Computed values

## Ga4As3P [P-43m], holes
PBEsol on HSE06 bands+SOC results
density of states mass of all valleys at 300 K: 0.63 m_e
effective density of states at 300 K: 1.3 ×10¹⁹ per cm³
modelled Seebeck coefficient at 1e18 per cm3 at 300 K: 380 μV/K
modelled highest power factor at 300 K: 22 μW/(cm K²)
electronic permittivity: 10.6
static permittivity: 12.6